Q: What does hybrid DFT (HSE06) give for Ga2ZnGeP4 [I-42m, #121]?
A: The net magnetic moment is 0.00 μB per formula unit.

Task: estimate the DFT (PBE) result for CaP [Fm-3m, #225].
Answer: M_tot per f.u. 0.00 Bohr magnetons

Q: What does DFT (r2SCAN) give for RbFe2Ni3As2 [R-3m]?
A: The total spin moment is 0.00 μB per formula unit.

Q: What does DFT (r2SCAN) give for Cu3La2Ba10O6N6 [C2/m, #12] (remark: the magnetic order is undecided)?
A: The net moment per formula unit is 1.00 μB.

Task: estimate the r2SCAN+rVV10 result for LiFeTi2O6 [R3] (remark: not the ground state).
Answer: magnetic moment 5.0 μB/formula unit

Task: estimate the r2SCAN+rVV10 result for NbAu3Te3Se [R3m, #160].
Answer: magnetic moment per formula unit 0.00 μB

Q: What does rev-vdW-DF2 give for Y2AlFeI2 [Cm] (remark: another spin order may be lower)?
A: The net moment is 0.56 μB/formula unit.

Q: What does r2SCAN+rVV10 give for In11Bi2Se16 [R-3m, #166]?
A: The net magnetic moment is 0.00 μB per formula unit.

Task: estimate the DFT (r2SCAN) result for BeCu2SiTe4 [I-4, #82].
Answer: total spin moment 0.00 μB per formula unit

Q: What does rVV10 give for WFeO4Cl [P4/nmm, #129] (remark: not the ground state)?
A: The total spin moment is 5.00 μB per formula unit.

Q: What does r2SCAN+U give for Co2Cs2O5 [C2, #5]?
A: The magnetic moment is 0.00 μB per formula unit.

Q: What does LDA+SOC give for Al3Mn2RhHf3 [P-62m, #189] (remark: another spin order may be lower)?
A: The magnetic moment is 2.30 μB per formula unit.

Task: estimate the AM05 result for CdZnPt8Co2 [I4/mmm, #139] (remark: another spin order may be lower).
Answer: total magnetic moment 5.44 μB per formula unit

Task: estimate the r2SCAN+rVV10 result for Ge7Te8 [Fm-3m, #225].
Answer: net moment per formula unit 0.00 μB

Q: What does DFT (r2SCAN) give for Ni2ThSi2 [I4/mmm, #139]?
A: The total spin moment is 0.00 μB/formula unit.

Task: estimate the DFT (r2SCAN) result for Ga2Y4O [P2_1/m, #11].
Answer: total magnetic moment 0.36 μB per formula unit